Calculations on NbCoRhIr [Pmmm] with r2SCAN with spin–orbit coupling yield an orbital magnetic moment of cobalt with spins along the a axis of 0.070 Bohr magnetons and a Co orbital moment for magnetization along the c axis of 0.056 Bohr magnetons.

Calculations on AuCr2S4 [Fd-3m] with r2SCAN with spin–orbit coupling yield an orbital magnetic moment of gold with spins along the a axis of 0.051 Bohr magnetons and an orbital magnetic moment of chromium with spins along the a axis of -0.023 Bohr magnetons.

Calculations on FeCoP [P$\bar{6}$2m] with r2SCAN with spin–orbit coupling yield an orbital magnetic moment of cobalt with spins along the a axis of 0.035 Bohr magnetons.

Calculations on Fe$_{2}$Rh$_{6}$B [Fm$\bar{3}$m] with r2SCAN with spin–orbit coupling yield an orbital magnetic moment of iron with spins along the a axis of 0.057 Bohr magnetons and an orbital magnetic moment of rhodium with spins along the a axis of 0.011 Bohr magnetons.

With r2SCAN with spin–orbit coupling, we obtain for MnRhAs [Pnma] an orbital magnetic moment of rhodium with spins along the a axis of 0.013 Bohr magnetons and a m$_{orb}$(Rh) for M ∥ b of 0.009 Bohr magnetons.

Calculations on HfTiMn$_{2}$ [P4/mmm] with r2SCAN with spin–orbit coupling yield a Mn orbital moment for magnetization along the c axis of -0.021 Bohr magnetons, a m$_{orb}$(Ti) for M ∥ [110] of -0.019 Bohr magnetons and a m$_{orb}$(Mn) for M ∥ [110] of -0.023 Bohr magnetons.

Calculations on Ti$_{4}$VFe [C2/m] with r2SCAN with spin–orbit coupling yield a m$_{orb}$(V) for M ∥ b of -0.021 Bohr magnetons.

Calculations on trigonal RbTlRhF₆ [P312, No. 149] with r2SCAN with spin–orbit coupling yield a Rh orbital moment for magnetization along the c axis of 0.066 Bohr magnetons, a F orbital moment for magnetization along the c axis of 0.004 Bohr magnetons, a m$_{orb}$(Rh) for M ∥ [1 $\bar{1}$ 0] of 0.069 Bohr magnetons and a m$_{orb}$(F) for M ∥ [1 $\bar{1}$ 0] of 0.005 Bohr magnetons.